Calculations on Sr4CoRe2O12 (R-3m) with r2SCAN+U yield a 3d orbital population per Co atom (occupied states) of 7.1, a barycentre of the filled part of the Co 3d band referenced to the valence band edge Ev of -2.67 eV, a 5d orbital population per Re atom (occupied states) of 3.8, a barycentre of the filled part of the Re 5d band referenced to the valence band edge Ev of -5.97 eV, a 2p orbital population per O atom (occupied states) of 5.0 and a barycentre of the filled part of the O 2p band referenced to the valence band edge Ev of -3.21 eV.